{"formula": "Heusler HfPd2Sn", "sg": "Fm-3m", "xc": "r2SCAN+D3(BJ)+SOC", "volume of the conventional unit cell [Å³]": 277.7, "number of atoms in the cell": 16}
{"formula": "SrMgHfPbO6", "sg": "Pmm2", "xc": "GGA-PBEsol", "volume of the conventional unit cell (Z = 1) [Å³]": 145.4}
{"formula": "Pt2Zn3Sn2", "sg": "P63/mmc", "xc": "r²SCAN", "volume of the conventional unit cell [Å³]": 254.2, "number of atoms in the cell": 14, "volume per atom [Å³]": 18.16}
{"formula": "LiLaF₄", "sg": "P4/mmm", "xc": "GGA-PBEsol", "volume of the conventional unit cell [Å³]": 83.14, "number of atoms in the cell": 6}
{"formula": "lithium bismuthate (LiBiO₃)", "sg": "R3̄", "xc": "GGA-PBE", "volume of the conventional unit cell (hexagonal axes, Z = 6) [Å³]": 391.4}
{"formula": "CuSc₂Si₃", "sg": "P6/mmm", "xc": "r²SCAN", "volume of the conventional unit cell [Å³]": 197.6, "number of formula units Z": 2}
{"formula": "GaSbO4", "sg": "P-421m", "xc": "r2SCAN+rVV10", "volume of the conventional unit cell (12 atoms) [Å³]": 128.3}
{"formula": "GaAl2P3", "sg": "Imm2", "xc": "HSE06", "volume of the conventional unit cell (Z = 2) [Å³]": 245.9, "volume per atom [Å³]": 20.49}
{"formula": "lithium tetrafluoroaluminate (LiAlF₄)", "sg": "C2/m", "xc": "r²SCAN", "volume of the conventional unit cell (24 atoms) [Å³]": 388.3}
{"formula": "CoLaAs₂", "sg": "P4/nmm", "xc": "r²SCAN", "volume of the conventional unit cell [Å³]": 162.2, "number of atoms in the cell": 8, "volume per atom [Å³]": 20.28}
{"formula": "HfSiC₂", "sg": "P3m1", "xc": "PET-OMat-S (machine-learned potential)", "volume of the conventional unit cell [Å³]": 106.2, "number of formula units Z": 2}
{"formula": "manganese gallium nitride (Mn₃GaN)", "sg": "Pm3̄m", "xc": "GGA-PBE", "volume of the conventional unit cell (Z = 1) [Å³]": 53.57, "volume per atom [Å³]": 10.71}